We ran r2SCAN, by a search for non-collinear orders on Mn2Rh3O7(OH) (space group Cm) and found that its total magnetic moment allowing for noncollinear order is 0.00 μB per formula unit.
We ran r2SCAN, by a search for non-collinear orders on YMnScGaO6 (space group P31m) and found that its total magnetic moment allowing for noncollinear order is 0.00 μB per formula unit.